First-principles data

Formula	Space group	Theory	Wavelength at the reflectance minimum [nm]	Reflectance at the dip minimum [%]
WPd2Cu	P4/mmm	r²SCAN	460	56
MgIn2Bi	P4/mmm	r²SCAN+rVV10	540	70
RhAg2Zn5	I4/mmm	r²SCAN	410	48
Ti4WC5	R-3m	r²SCAN	630	40
Y5Mg2Ni2	Cmce	r²SCAN	410	49
CuInZrTeSe2	Cmcm	r²SCAN+rVV10	400	36
CaMgIr	P-62m	r²SCAN	460	50
Hf4AlAsN2	P-6m2	r²SCAN	600	51
SrRhGa3	P63/mmc	r²SCAN	520	44
Cr3FeAl2	P4mm	r²SCAN	690	49
BaAg4	Fmmm	r²SCAN	630	58
SrIrAs	P213	r²SCAN	670	40
Ce2Rh6H	Fm-3m	r²SCAN	510	37
BiTi2Se6	C2/m	r²SCAN+rVV10	480	31
ZrTiAs2	P-6m2	r²SCAN	460	42
La3Mg3IrPt2	P-62m	r²SCAN	460	41